Ni2Cu5 [R-3m] | MEAM (force field) | conventional cell volume (hexagonal axes, 21 atoms) 242.1 Å³ | volume per atom 11.53 Å³
SiSSe [C2/m] | vdW-DF3-opt1 (remark: doubtful: it relaxed to a cell whose proportions differ from the given one's by over 8%) | conventional cell volume 306.7 Å³ | number of formula units Z 4
Zr4MoGe3 [I4/mcm] | r2SCAN+rVV10 | conventional cell volume 586.4 Å³ | number of atoms in the cell 32
Al8P3As5 [Pm] | PET-OMat-S (machine-learned potential) | conventional cell volume 360.0 Å³ | number of formula units Z 1
KAu2 [Imma] | PET-OMAD-S (machine-learned potential) | conventional cell volume 292.9 Å³ | number of formula units Z 4
TiMoGe4 [Pmn21] | PBEsol | conventional cell volume 191.0 Å³ | number of formula units Z 2
NiPtSi4 [P21212] | MACE-MPA-0 (machine-learned potential) | conventional cell volume (Z = 2) 182.4 Å³ | volume per atom 15.20 Å³
Pt3B2 [Pbcn] | r2SCAN | conventional cell volume 246.8 Å³ | number of atoms in the cell 20